DFT results

crystal, space group, method, result
Na2CaCd2Te4, C2/m, GGA-PBEsol, conventional cell volume 554.8 Å³; number of atoms in the cell 18
ZrRuC, P-62m, BLYP, conventional cell volume (Z = 3) 120.4 Å³; volume per atom 13.38 Å³
RbTbS2, R-3m, r2SCAN meta-GGA, conventional cell volume (hexagonal axes) 331.1 Å³; number of formula units Z 3; volume per atom 27.59 Å³
Ni2In-type CaF2, P63/mmc, r2SCAN meta-GGA, conventional cell volume (6 atoms) 72.06 Å³; volume per atom 12.01 Å³